Computed values

Q: What does r2SCAN give for W3MoRu2 in P4/mmm, No. 123?
A: The volume of the unit cell is 91.16 Å³ and the number of formula units Z is 1.

Q: What does PET-OMat-S+D3(BJ) (machine-learned potential) give for In2SeS in P3m1, No. 156?
A: The volume of the conventional unit cell is 221.5 Å³ and the number of formula units Z is 2.

Q: What does PBEsol give for NiSbO4 in I41md?
A: The unit cell volume is 251.5 Å³ and the number of formula units Z is 4.

Q: What does r²SCANh give for vacancy-ordered double perovskite Cs2ZrBr6?
A: The volume of the conventional unit cell is 1313 Å³ and the number of formula units Z is 4.

Q: What does PET-OMAD-S (machine-learned potential) give for In2AlP3 in P3m1, No. 156?
A: The unit-cell volume is 142.0 Å³ and the number of atoms in the cell is 6.

Q: What does LAK give for rocksalt YTe in Fm-3m, No. 225?
A: The volume of the unit cell (8 atoms) is 244.0 Å³.

Q: What does SevenNet-l3i5 (machine-learned potential) give for Ni2CsSe2 in I4/mmm, No. 139 (remark: doubtful: it relaxed to a cell whose proportions differ from the given one's by over 8%)?
A: The unit-cell volume is 231.1 Å³ and the number of atoms in the cell is 10.

Task: estimate the r²SCAN+rVV10 result for Tl2SrI4 in I4/mmm, No. 139.
Answer: unit cell volume (Z = 2) 552.3 Å³

Q: What does MACE-MPA-0 (machine-learned potential) give for LiBiZr2O6 in R3, No. 146?
A: The volume of the unit cell (hexagonal axes) is 417.5 Å³, the number of atoms in the cell is 30 and the volume per atom is 13.92 Å³.

Q: What does PET-OMAD-S (machine-learned potential) give for MgScAlHfN4 in P2/m, No. 10?
A: The cell volume (8 atoms) is 82.59 Å³.

Task: estimate the PET-OMat-S (machine-learned potential) result for InScN2 in R3m, No. 160.
Answer: unit cell volume (hexagonal axes, 12 atoms) 184.3 Å³

Q: What does LDA give for PbGe3Si6 in Imm2, No. 44?
A: The unit cell volume is 431.8 Å³, the number of formula units Z is 2 and the volume per atom is 21.59 Å³.

Task: estimate the r2SCAN result for Ni3Al2 in I4/mmm, No. 139.
Answer: cell volume V (Z = 2) 114.5 Å³ and volume per atom 11.45 Å³

Task: estimate the MACE-MPA-0 (machine-learned potential) result for NaInO2 in R-3m.
Answer: volume of the conventional unit cell (hexagonal axes, 12 atoms) 155.3 Å³ and volume per atom 12.94 Å³

Task: estimate the r2SCAN result for BeTe in Cmc21, No. 36.
Answer: unit cell volume (Z = 4) 181.6 Å³

Task: estimate the r²SCAN+rVV10 result for K3Sc3PaS8 in R-3m.
Answer: unit cell volume (hexagonal axes) 1120 Å³ and number of formula units Z 3

Task: estimate the LDA result for GePbSi2C3Sn in Pm, No. 6.
Answer: volume of the unit cell (8 atoms) 121.6 Å³ and volume per atom 15.20 Å³

Q: What does PBEsol give for MgO in Fm-3m?
A: The volume of the conventional unit cell is 74.84 Å³, the number of atoms in the cell is 8 and the volume per atom is 9.354 Å³.

Task: estimate the PBE result for CrMo3FeCoB4 in Pm, No. 6.
Answer: volume of the unit cell (10 atoms) 100.3 Å³

Task: estimate the r2SCAN result for Mn3Cu3GeP2 in P-62m, No. 189.
Answer: volume of the unit cell 123.4 Å³, number of formula units Z 1 and volume per atom 13.71 Å³

Task: estimate the r2SCAN result for YAlWO5 in Pbam.
Answer: cell volume (32 atoms) 363.5 Å³

Task: estimate the LDA result for In in Cmcm, No. 63.
Answer: cell volume (4 atoms) 100.6 Å³ and volume per atom 25.15 Å³

Task: estimate the HSE06 result for Y3Sc2In2N7 in I4/mmm.
Answer: cell volume V 367.5 Å³ and number of formula units Z 2

Q: What does PBEsol give for Rb2SiF2Cl4 in C2/m?
A: The cell volume V is 443.6 Å³, the number of formula units Z is 2 and the volume per atom is 24.64 Å³.